[r2SCAN+U] Am1 Fe1 O6 Te1 (space group P-31c): size of the O NMR quadrupolar coupling CQ = 6.02 MHz, position of the highest-frequency peak in the oxygen NQR spectrum = 1.72 MHz
[r2SCAN] LaAg3Zn (space group I4mm): size of the Zn NMR quadrupolar coupling CQ = 6.40 MHz, position of the highest-frequency peak in the zinc NQR spectrum = 1.92 MHz
[r2SCAN] Cu1 Mg1 Zn3 (space group Cmcm): size of the Cu NMR quadrupolar coupling CQ = 16.7 MHz, position of the highest-frequency peak in the copper NQR spectrum = 9.37 MHz
[r2SCAN] Ga2 Hf2 Ta1 (space group P4/mbm): size of the Ta NMR quadrupolar coupling CQ = 974 MHz, position of the highest-frequency peak in the tantalum NQR spectrum = 209 MHz, Vzz(Ga) = -3.51 ×10²¹ V/m², quadrupole asymmetry parameter for gallium = 0.36, size of the Ga NMR quadrupolar coupling CQ = 14.5 MHz, position of the highest-frequency peak in the gallium NQR spectrum = 7.40 MHz
[r2SCAN+U] Cu1 O1 (space group I4/m): size of the O NMR quadrupolar coupling CQ = 1.46 MHz, position of the highest-frequency peak in the oxygen NQR spectrum = 0.432 MHz
[r2SCAN+U] pyrophanite (MnTiO3) (space group R-3): size of the Ti NMR quadrupolar coupling CQ = 15.4 MHz, position of the highest-frequency peak in the titanium NQR spectrum = 3.31 MHz, Vzz(O) = -2.10 ×10²¹ V/m², quadrupole asymmetry parameter for oxygen = 0.72, size of the O NMR quadrupolar coupling CQ = 1.30 MHz, position of the highest-frequency peak in the oxygen NQR spectrum = 0.361 MHz
[r2SCAN] Pd6 Sb1 Zr1 (space group P4/mmm): size of the Sb NMR quadrupolar coupling CQ = 26.0 MHz, position of the highest-frequency peak in the antimony NQR spectrum = 7.81 MHz
[r2SCAN] Cu2 F8 In1 (space group C2/m): size of the In NMR quadrupolar coupling CQ = 147 MHz, position of the highest-frequency peak in the indium NQR spectrum = 24.3 MHz
[r2SCAN] Ca1 Mg1 O6 Ti2 (space group R3): size of the Mg NMR quadrupolar coupling CQ = 0.071 MHz, position of the highest-frequency peak in the magnesium NQR spectrum = 0.021 MHz
[r2SCAN] Ag2 Ba1 In2 Mg1 (space group P-3m1): size of the In NMR quadrupolar coupling CQ = 105 MHz, position of the highest-frequency peak in the indium NQR spectrum = 17.6 MHz
[r2SCAN] Ba2CaPt9 (space group R-3m): size of the Ca NMR quadrupolar coupling CQ = 3.53 MHz, position of the highest-frequency peak in the calcium NQR spectrum = 0.755 MHz
[r2SCAN+rVV10] C16H15BrN2O (space group P-1): size of the Br NMR quadrupolar coupling CQ = 546 MHz, position of the highest-frequency peak in the bromine NQR spectrum = 274 MHz